Calculated properties

Crystal, Space group, System, measured, Theory, Remark, Result
cubic perovskite lithium tantalate, -, -, "LiTaO3 (R3c): refractive index = 2.18 (single crystal, at 633 nm, listed as n0)", HSE06+BSE, -, binding energy Eb of the lowest-energy direct exciton 0.402 eV; lowest dipole-allowed exciton energy 4.230 eV; refractive index n at 589 nm with electron-hole interaction 2.290
Ba₄Cu₆F₁₉, "I23, #197", -, -, r²SCAN+U, -, magnetization 0.14 T; spin polarization ratio at the Fermi level -100 %
B₄Sc, "P4/mbm, #127", start: r²SCAN, -, G0W0 from r²SCAN, -, "G0W0 quasiparticle lifetime of electrons 2 eV above the Fermi level 8.2 fs; electron λ_inel (2 eV, G₀W₀) 2.1 nm; G0W0 hole lifetime at 2 eV 16.9 fs; hole IMFP at 2 eV (G0W0) 5.8 nm; electron λ_inel (5 eV, G₀W₀) 0.5 nm"
Ir₂Se₄Zn, "Fd3̄m, #227", free carriers (electrons), -, r²SCAN + spin-orbit coupling, "The undoped crystal's own electrons and holes change the coefficient by 10 μV/K or more up to 10¹⁹ per cm³ at 900 K, and the second set's often at heavier doping and lower temperature too. Those values hang on the gap, and on giving electrons and holes the same relaxation time. r2SCAN usually makes a gap too narrow. HSE06 gives these bands a gap of 1.59 eV", "S (600 K, doping 1e+18 cm⁻³) -605 μV/K; S (600 K, doping 1e+19 cm⁻³) -410 μV/K; S (600 K, doping 1e+20 cm⁻³) -224 μV/K; S (600 K, doping 1e+21 cm⁻³) -103 μV/K"
Co₄PdPt₃, "Cm, #8", -, -, PBEsol, -, distance from platinum to the closest atom in its first coordination shell 2.574 Å; longest Pt bond length in the first coordination shell 2.871 Å
Rb2ZrF6, P-3m1, holes, -, HSE06 + spin-orbit coupling, "The holes are so heavy that they may hop rather than move in bands, which the calculation assumes", "S (300 K, doping 1e+18 cm⁻³) 857 μV/K; S (300 K, doping 1e+19 cm⁻³) 658 μV/K; S (300 K, doping 1e+20 cm⁻³) 460 μV/K; S (300 K, doping 1e+21 cm⁻³) 262 μV/K"
C₁₁H₁₅CuCl₂N₂O₂, "P1, #1", -, -, r²SCAN+D3(BJ), -, calculated Eg (direct) 0.737 eV
Si₂Sr₃Zn, "P2₁/c, #14", -, -, r2SCAN, -, E_above_hull 80 meV/atom; cohesive energy Ec 3.11 eV atom⁻¹; calculated density 3.23 g cm⁻³